| compound | symmetry | system | functional | calculated direct gap E_g,dir [eV] | strain energy [meV per atom] | average of the two in-plane principal stresses (tension taken as positive) [GPa] |
|---|---|---|---|---|---|---|
| MgAg2SnSe4 | I-42m | +1% biaxial strain in the (100) plane, other dimensions held | HSEsol | 0.951 | 1.789 | 1.056 |